Simulation summary

HISS run on Fe2CoCuN (space group P4/mmm), carbon-on-nitrogen substitution, 1 in every 8 substituted finished: total spin moment per cell = 57.14 Bohr magnetons, maximum site-projected spin moment = 2.783 Bohr magnetons
HISS run on YAg2Si2 (space group I4/mmm), titanium-on-yttrium substitution, 1 in every 5 substituted (remark: doubtful) finished: total spin moment per cell = 1.228 Bohr magnetons
HSE06 hybrid DFT run on MgVGaO4 (space group Imma), nickel-on-vanadium substitution, 1 in every 4 substituted finished: total spin moment per cell = 7 Bohr magnetons, maximum site-projected spin moment = 1.849 Bohr magnetons
DFT-LDA run on tetragonal rutile SnO2, chromium-on-tin substitution, 1 in every 8 substituted finished: total spin moment per cell = 2 Bohr magnetons, maximum site-projected spin moment = 1.947 Bohr magnetons
DFT (PBEsol) run on MgMn2P2O8F2 (space group P-1), silicon-on-phosphorus substitution, 1 in every 4 substituted finished: total spin moment per cell = 1 Bohr magnetons, maximum site-projected spin moment = 3.243 Bohr magnetons
DFT (PBEsol) run on Pb2HfSnO6 (space group R3), aluminum-on-lead substitution (site 1 of 2), 1 in every 6 substituted finished: total spin moment per cell = 1 Bohr magnetons, maximum site-projected spin moment = 0.292 Bohr magnetons
r²SCAN+D4 run on ordered Ga0.375Al0.625P0.875As0.125 (space group R3m), neutral gallium self-interstitial, 48-atom supercell (remark: doubtful) finished: total spin moment per cell = 0.000 Bohr magnetons, maximum site-projected spin moment = 0.000 Bohr magnetons
TASK run on Sr2PdO4 (space group Pbam), chlorine-on-oxygen substitution (next to 1 Pd), 1 in every 16 substituted finished: total spin moment per cell = 0.998 Bohr magnetons, maximum site-projected spin moment = 0.493 Bohr magnetons